DFT results

Crystal  Symmetry  Method  Result
lithium vanadium oxide Li<sub>3</sub>V<sub>5</sub>O<sub>10</sub>  #2  r2SCAN+U  hull distance 57 meV/atom; density 3.99 g cm⁻³
niobium oxide NbO<sub>2</sub>  #5  r²SCAN  distance between the nearest niobium and oxygen atoms 1.81 Å